DFT results

According to PBEsol, Nb₃V₄Sn₂ (P-3m1) has a cell volume V of 144.4 Å³ and a number of formula units Z of 1.
According to r2SCAN, PtHg₅ (P-62m) (remark: doubtful: it relaxed to a cell whose proportions differ from the given one's by over 8%) has a cell volume V (Z = 1) of 130.1 Å³.